## In2La in Cmmm
GAM results
remark: doubtful: it relaxed to a cell whose proportions differ from the given one's by over 8%
cell volume V: 174.7 Å³
number of formula units Z: 2
volume per atom: 29.12 Å³

## CaGa2 in P63/mmc
DFT (PBEsol) results
unit cell volume: 122.5 Å³
number of atoms in the cell: 6

## AlAs2GaIn2PSb in Pm
PET-OMat-S (machine-learned potential) results
volume of the conventional unit cell (8 atoms): 219.3 Å³
volume per atom: 27.42 Å³

## Cu2Fe3Ni3 in Cmmm
HSE06 hybrid DFT results
unit-cell volume (Z = 2): 190.7 Å³

## Ca7Ni13 in Cmcm
r2SCAN meta-GGA results
cell volume: 1258 Å³
number of atoms in the cell: 80

## Cu13O7 in C2/m
r2SCAN+U+rVV10 results
conventional cell volume (80 atoms): 1004 Å³
volume per atom: 12.55 Å³

## AgBGeO4 in I-4
MACE-MPA-0+D3(BJ) (machine-learned potential) results
unit cell volume: 171.0 Å³
number of formula units Z: 2

## CoGa3Ni2 in P4/mmm
DFT-LDA results
unit cell volume (6 atoms): 68.63 Å³

## Cs5F4Br in C2/m
HSE06 hybrid DFT results
unit cell volume (20 atoms): 663.9 Å³

## Nb3Ta2 in Fmmm
r2SCAN meta-GGA results
volume of the unit cell: 360.8 Å³
number of formula units Z: 4

## AlCaGaTe4 in P4/nbm
PET-OMat-S+D3(BJ) (machine-learned potential) results
cell volume (14 atoms): 420.8 Å³
volume per atom: 30.06 Å³

## Al2SeSi in I-42d
HSE06 hybrid DFT results
volume of the unit cell (Z = 4): 373.7 Å³
volume per atom: 23.35 Å³

## O4SiSn in I41md
rigid-ion Morse (force field) results
cell volume: 245.0 Å³
number of formula units Z: 4

## CaLaO2I in Cmcm
HSE06 hybrid DFT results
unit cell volume (20 atoms): 467.2 Å³

## Ba3SrCo4O12 in Pmm2
r2SCAN+U results
cell volume: 258.6 Å³
number of formula units Z: 1

## N4NaReSr2 in P21/m
r2SCAN meta-GGA results
cell volume (Z = 2): 259.4 Å³
volume per atom: 16.21 Å³